Compound	Space group	Theory	Plasma frequency [eV]	Rms Fermi velocity [×10⁵ m/s]	Resistivity times mean free path [×10⁻¹⁶ Ω m²]	Lowest plasma frequency [eV]	Highest plasma frequency [eV]	Resistivity times mean free path along best axis [×10⁻¹⁶ Ω m²]
La2Ge3	P-1	DFT-r2SCAN	1.82	2.72	43.2	1.48	2.12	32.3
SrPd2SiP	I4mm	DFT-r2SCAN	4.44	5.80	14.7	3.94	5.30	10.9
CaPaV2O8	I-4m2	DFT-r2SCAN	0.69	0.91	106	0.68	0.70	98.0
Sr2CuZn4Si3	P-4m2	DFT-r2SCAN	4.10	6.47	19.9	2.89	4.59	15.8
LaZnAl	Pnma	DFT-r2SCAN	2.16	3.78	43.4	2.06	2.26	41.4
SrNiIn5	P4/mmm	DFT-r2SCAN	5.45	8.59	15.1	4.83	5.74	13.7
Co3GeSb5	P2/m	DFT-r2SCAN	2.48	6.39	52.9	0.83	3.91	21.7
U2OsAl3	P6_3/mmc	DFT-r2SCAN	2.52	2.37	24.1	2.52	2.53	18.1
Ru2NbIn	P4/mmm	DFT-r2SCAN	2.16	2.78	36.4	1.32	2.48	28.5
Y2W3Si4	P2_1/c	DFT-r2SCAN	1.95	3.20	44.8	1.58	2.17	37.4
Y3AgIn2	P-3m1	DFT-r2SCAN	2.27	2.88	30.6	2.09	2.35	28.5
Pt2In2Ga	Immm	DFT-r2SCAN	6.71	10.8	12.3	5.39	8.21	8.66
La6GeS4	Cmcm	r²SCAN+rVV10	2.51	3.20	28.0	1.65	3.03	22.2
ordered AgTe0.5Se1.5	Cc	r²SCAN+rVV10	0.70	3.03	327	0.37	0.83	239
Ca2ScPd3	P4/mmm	DFT-r2SCAN	5.01	6.15	13.5	4.96	5.03	13.2
Ba2PtAuZn	P2_1/m	DFT-r2SCAN	2.57	3.32	27.6	1.87	3.10	20.2